Computed values

Task: estimate the PBEsol result for PbAlO(BO₃) in Pnma, no. 62.
Answer: isotropic shear modulus 46.8 GPa, isotropic Young's modulus 117 GPa, isotropic Poisson's ratio 0.252, elastic constant C11 76.7 GPa, elastic constant C12 34.2 GPa and elastic constant C13 82.3 GPa

Task: estimate the r2SCAN+rVV10 result for a Ti₂AlC(0001)/AgSbF₆(110) stack (remark: this method failed a lab check: work of separation).
Answer: work of separation 5.25 J/m²

Q: What does r2SCAN+rVV10 with HSE06 band edges give for the Mg_Y defect in Ba₂YAlSe₅ in P1̄, no. 2 (under the most favorable growth conditions for the defect)?
A: The formation energy with Fermi level at valence band top (charge +1) is 0.47 eV, the formation energy with Fermi level at valence band top (charge 0) is 0.91 eV and the formation energy with Fermi level at valence band top (charge -1) is 1.43 eV.

Task: estimate the r2SCAN result for FeNiSi₂ in Cm, no. 8.
Answer: bulk modulus 208 GPa

Task: estimate the HSE06 result for the (111̄) K₃Ta₂S₁₁ surface in C2/c, no. 15 (outermost layer KS, subsurface KS and S, from the bulk band edges).
Answer: surface electron affinity 2.5 eV

Q: What does r2SCAN give for Sr₅Ga₆O₁₄ in P2₁/c, no. 14?
A: The electron density of states mass is 0.37 m_e, the effective density of conduction states at 300 K is 5.7e+18 per cm³, the distance to the next conduction band is 1.31 eV, the hole mass is 13 m_e, the hole density of states mass is 13 m_e and the effective density of valence states at 300 K is 1.1e+21 per cm³.

Q: What does HSE06 give for Li5PuO6 in C2/m?
A: The calculated band gap is 3.1 eV.

Q: What does r2SCAN give for the (100) Fe₇Al surface in I4/mmm, no. 139 (slab: large)?
A: The adsorption energy of H by r2SCAN is -0.90 eV, the adsorption energy of CH3 by r2SCAN is 0.03 eV and the adsorption energy of H less that of CH3 by r2SCAN is -0.93 eV.